DFT results

r2SCAN+rVV10 run on UH₂I₂Cl₂ in C2/m finished: magnetic polarization J = 0.11 T
r2SCAN + spin-orbit coupling run on K₃PdH₅ in P4/mbm, hole-type charge carriers finished: Seebeck coefficient at 900 K and a carrier concentration of 1e+18 cm⁻³ = 738 μV K⁻¹, Seebeck coefficient at 900 K and a carrier concentration of 1e+19 cm⁻³ = 540 μV K⁻¹, Seebeck coefficient at 900 K and a carrier concentration of 1e+20 cm⁻³ = 344 μV K⁻¹, Seebeck coefficient at 900 K and a carrier concentration of 1e+21 cm⁻³ = 160 μV K⁻¹
r2SCAN+rVV10 run on BaN in C2/m finished: net spin moment = 0.2 μB/atom
r2SCAN+rVV10 run on Ba₅Sb₃ in P6₃/mcm (remark: without LO-TO splitting) finished: maximum zone-center phonon frequency (no LO-TO splitting) = 123 1/cm
r2SCAN+rVV10 run on SnNbTe2 in P-6m2 finished: real part of the relative permittivity at 633 nm = 6.4, imaginary dielectric function ε2(633 nm) = 15
PBEsol run on RbLiWO₄ in I-4 finished: wavenumber of the lowest-lying optical phonon at the Brillouin zone centre (negative if imaginary) = 65.34 1/cm, orientationally averaged electronic relative permittivity εr,∞ = 2.563, static refractive index n(0) averaged over directions = 1.601, birefringence Δn (ne − no) = 0.005
BEEF-vdW run on PtSeTe in P-3m1 finished: theoretical band-gap energy = 0.0 eV
r2SCAN run on TiNbFeCo in F-43m finished: real part of the relative permittivity at 633 nm = 8.6, imaginary dielectric function ε2(633 nm) = 26
r2SCAN run on Sc₄Sb₂AsTe in P2/m finished: CIELAB lightness L* = 68, a* value = 1, b* value = -4, CIELAB chroma = 4
r2SCAN shifted to the HSE06 gap run on K2PaSbO6 in P4/mmm finished: optical absorption edge at 1 μm⁻¹ (direct transitions only) = 4.76 eV, theoretical excess of the optical onset over the energy gap = 0.76 eV, optical absorption edge at 10 μm⁻¹ (direct transitions only) = 4.88 eV, direct absorption coefficient at 589 nm = 0.00 per μm, ideal solar cell efficiency η (thickness L = 0.5 μm, direct absorption) = 0.0 %
HISS run on PbZnCd₂Se₂Te₂ in Cm finished: orientationally averaged effective hole mass (harmonic average) = 0.470 mₑ, mixing energy relative to PbCd₃Se₂Te₂ and PbZn₃Se₂Te₂ in the Cm structure = -7.784 meV per atom
r2SCAN run on Fe-B-P-Zr metallic glass (17 at.% B, 13 at.% P and 5 at.% Zr, balance Fe) (remark: a learned potential made the glass) finished: cv (harmonic, 100 K) = 0.238 J/g·K, cv (harmonic, 150 K) = 0.335 J/g·K, cv (harmonic, 200 K) = 0.394 J/g·K, cv (harmonic, 250 K) = 0.432 J/g·K, cv (harmonic, 300 K) = 0.457 J/g·K, cv (harmonic, 400 K) = 0.486 J/g·K